First-principles data

DFT (PBEsol) predicts that AlScN2 (space group R-3m) has a standard entropy at 298.15 K of 52.52 J/(mol K). r2SCAN meta-GGA gives Au5As (space group Amm2) an energy above the convex hull of 147 meV atom⁻¹, a cohesive energy (E_coh) of 3.20 eV/atom, a density of states at the Fermi level of 0.25 per eV per atom, an unrenormalized Sommerfeld coefficient γ_0 of 3.60 mJ/(mol K²), a ρ_calc of 16.44 g cm⁻³ and a formation energy E_f calculated with spin–orbit coupling (SOC) of 0.140 eV/atom. r2SCAN meta-GGA predicts that HgPa (space group P-6m2) has an energy above the convex hull of 45 meV atom⁻¹, a cohesive energy (E_coh) of 3.43 eV/atom, a density of states at the Fermi level of 1.45 per eV per atom, an unrenormalized Sommerfeld coefficient γ_0 of 6.82 mJ/(mol K²), a ρ_calc of 14.9 g cm⁻³ and a formation energy E_f calculated with spin–orbit coupling (SOC) of -0.042 eV/atom. r2SCAN+U gives Mo3Ca2O8 (space group P63mc) a S_vib(50 K) of 16 J/(mol K), a S_vib(100 K) of 56 J/(mol K), a S_vib(200 K) of 155 J/(mol K), a S_vib(298 K) of 243 J/(mol K), a S_vib(600 K) of 439 J/(mol K) and a S_vib(1000 K) of 597 J/(mol K).